2-MnP<sub>4</sub> (#2) | r2SCAN meta-GGA | average static dielectric constant 21.8 | average polar phonon energy 50 meV | average phonon energy ⟨ħω⟩ 42 meV
NaYP2S6 (#2) | r2SCAN meta-GGA | average static dielectric constant 9.6 | average polar phonon energy 26 meV | average phonon energy ⟨ħω⟩ 31 meV
SnMgAg<sub>2</sub>S<sub>4</sub> (#82) | r2SCAN meta-GGA | average static dielectric constant 8.5 | average polar phonon energy 34 meV | average phonon energy ⟨ħω⟩ 23 meV